Simulation summary

## CoSn3
r2SCAN results
volume change on formation from the elements: -11.6 %
formation energy (E_form): -1.168 kJ/mol
decomposition energy (compound minus competing phases): 1.16 kJ/mol
E: 124 GPa
modulus of hydrostatic compression: 78 GPa
shear modulus: 50 GPa

## PtIn2:Zn,Pb (1 Zn_Pt per 7 Pt sites, 1 Pb_In per 14 In sites)
r2SCAN results
volume change on formation from the elements: -2.36 %
formation energy (E_form): -0.500 eV/atom
decomposition energy (compound minus competing phases): 0.021 eV/atom

## PdSn3:Pt,Pb (4 Pt_Pd per 8 Pd sites, 12 Pb_Sn per 24 Sn sites)
r2SCAN results
volume change on formation from the elements: -4.37 %
formation energy (E_form): -0.275 eV/atom
decomposition energy (compound minus competing phases): 0.065 eV/atom

## Ag-doped Cu5Sn4 (Ag on 3/15 Cu sites)
r2SCAN results
volume change on formation from the elements: -4.13 %
formation energy (E_form): -0.00289 eV/atom
decomposition energy (compound minus competing phases): 0.044 eV/atom

## AgIn with Cu on 5 of 10 Ag sites and Bi on 2 of 10 In sites
r2SCAN results
remark: it fails the test of stability
volume change on formation from the elements: -4.67 %
formation energy (E_form): 0.0501 eV/atom
decomposition energy (compound minus competing phases): 0.092 eV/atom

## Cu3Sb
r2SCAN results
volume change on formation from the elements: -11.3 %
formation energy (E_form): 38.76 kJ/mol
decomposition energy (compound minus competing phases): 38.8 kJ/mol
E: 71.9 GPa
modulus of hydrostatic compression: 98 GPa
shear modulus: 26 GPa

## Pb-doped AgIn2 (Pb on 6/16 In sites)
r2SCAN results
volume change on formation from the elements: -2.55 %
formation energy (E_form): -0.00632 eV/atom
decomposition energy (compound minus competing phases): 0.029 eV/atom

## AgIn
r2SCAN results
volume change on formation from the elements: -4.88 %
formation energy (E_form): 9.76 kJ/mol
decomposition energy (compound minus competing phases): 19.4 kJ/mol

## Au4Al
r2SCAN results
volume change on formation from the elements: -1.32 %
formation energy (E_form): -102.5 kJ/mol
decomposition energy (compound minus competing phases): -6.0 kJ/mol
E: 61.2 GPa
modulus of hydrostatic compression: 142 GPa
shear modulus: 21 GPa

## Pb-doped Au10In3 (Pb on 2/6 In sites)
r2SCAN results
volume change on formation from the elements: -3.93 %
formation energy (E_form): -0.0841 eV/atom
decomposition energy (compound minus competing phases): 0.0180 eV/atom

## Cu3Al with Zn on 9 of 18 Cu sites
r2SCAN results
volume change on formation from the elements: -4.24 %
formation energy (E_form): -0.133 eV/atom
decomposition energy (compound minus competing phases): 0.027 eV/atom

## Pb-doped Ni3In7 (Pb on 4/14 In sites)
r2SCAN results
remark: it fails the test of stability
volume change on formation from the elements: -9.18 %
formation energy (E_form): -0.0732 eV/atom
decomposition energy (compound minus competing phases): 0.097 eV/atom

## Ag-doped FeSn2 (Ag on 4/8 Fe sites)
r2SCAN results
volume change on formation from the elements: -6.63 %
formation energy (E_form): 0.0486 eV/atom
decomposition energy (compound minus competing phases): 0.052 eV/atom

## Sn-doped Ni3In (Sn on 3/6 In sites)
r2SCAN results
volume change on formation from the elements: -14.0 %
formation energy (E_form): -0.110 eV/atom
decomposition energy (compound minus competing phases): 0.029 eV/atom

## Cu-doped AgIn2 (Cu on 2/8 Ag sites)
r2SCAN results
volume change on formation from the elements: -4.89 %
formation energy (E_form): -0.0360 eV/atom
decomposition energy (compound minus competing phases): 0.0013 eV/atom

## Pd5Bi2
r2SCAN results
volume change on formation from the elements: -14.8 %
formation energy (E_form): -179.9 kJ/mol
decomposition energy (compound minus competing phases): -5.60 kJ/mol
E: 79.9 GPa
modulus of hydrostatic compression: 124 GPa
shear modulus: 29 GPa

## Cu5Sn4
r2SCAN results
volume change on formation from the elements: -6.04 %
formation energy (E_form): -25.38 kJ/mol
decomposition energy (compound minus competing phases): 14.4 kJ/mol

## Au2Pb with Fe on 8 of 16 Au sites and Zn on 1 of 8 Pb sites
r2SCAN results
remark: it fails the test of stability
volume change on formation from the elements: -2.15 %
formation energy (E_form): 0.162 eV/atom
decomposition energy (compound minus competing phases): 0.23 eV/atom

## Ni3Sn4:Pd,Pb (3 Pd_Ni per 9 Ni sites, 2 Pb_Sn per 12 Sn sites)
r2SCAN results
volume change on formation from the elements: -9.82 %
formation energy (E_form): -0.2785 eV/atom
decomposition energy (compound minus competing phases): 0.0468 eV/atom

## Au8Al3
r2SCAN results
volume change on formation from the elements: -1.98 %
formation energy (E_form): -288 kJ/mol
decomposition energy (compound minus competing phases): -2.1 kJ/mol

## Au-doped Cu3Sn (Au on 6/30 Cu sites)
r2SCAN results
volume change on formation from the elements: -7.69 %
formation energy (E_form): -0.01024 eV/atom
decomposition energy (compound minus competing phases): 0.060 eV/atom

## Cu11Sb3:Ni,Pb (11 Ni_Cu per 22 Cu sites, 1 Pb_Sb per 6 Sb sites)
r2SCAN results
volume change on formation from the elements: -15.5 %
formation energy (E_form): -0.00193 eV/atom
decomposition energy (compound minus competing phases): 0.089 eV/atom

## Cu5Sn4:Zn,In (6 Zn_Cu per 15 Cu sites, 1 In_Sn per 12 Sn sites)
r2SCAN results
remark: it fails the test of stability
volume change on formation from the elements: -2.62 %
formation energy (E_form): 0.0038 eV/atom
decomposition energy (compound minus competing phases): 0.0689 eV/atom

## Zn-doped Pt3Sn (Zn on 6/15 Pt sites)
r2SCAN results
remark: it fails the test of stability
volume change on formation from the elements: -4.19 %
formation energy (E_form): -0.4216 eV/atom
decomposition energy (compound minus competing phases): 0.1948 eV/atom